Computed values

Compound & Symmetry & Theory & Enthalpy of formation [eV atom⁻¹] & observed \\
\hline
SrCeEuNbO6 & P-1, no. 2 & r2SCAN+U & -3.40 & - \\
FeTiTaO6 & P42nm, no. 102 & r2SCAN+U & -2.81 & - \\
ScMnCuSi2 & I-4m2, no. 119 & r2SCAN & -0.51 & - \\
Y6Sc2Al & P42/mnm, no. 136 & r2SCAN & -0.04 & - \\
BaZnSbH & P3m1, no. 156 & PBEsol & -0.70 & - \\
Co2UN2 & R-3m, no. 166 & r2SCAN & -0.64 & - \\
CaNiN & P4/mmm, no. 123 & MACE-MPA-0 (machine-learned potential) & -0.68 & - \\
Cs2MnSnS4 & Fddd, no. 70 & r2SCAN+rVV10 & -1.13 & - \\
Li2VI4 & Cmmm & r2SCAN+U+rVV10 & -1.11 & - \\
Th3P4 & I-43d, no. 220 & r2SCAN & -1.63 & formation enthalpy -1195.1 kJ/mol (298 K, relative to white phosphorus) \\
MnGa2S4 & I-4 & r2SCAN+rVV10 & -0.92 & - \\
Pd6Si & Cmcm, no. 63 & r2SCAN & -0.31 & - \\
K2BaOsO4 & I-4m2 & r2SCAN & -1.83 & - \\
K2Zn2O3 & C2/m, no. 12 & r2SCAN & -1.54 & - \\
TiTaNb & I4mm & PET-OMAD-S (machine-learned potential) & 0.05 & - \\
Ge2SSe2Te & P3m1 & BEEF-vdW & -0.06 & - \\